Calculations on TaSbO5 (P-1) with r2SCAN meta-GGA yield a net magnetic moment of 0.00 μB per formula unit. Calculations on KAgCrF6 (Imma) with PBE+U (remark: another spin order may be lower) yield a net magnetic moment of 2.00 μB per formula unit.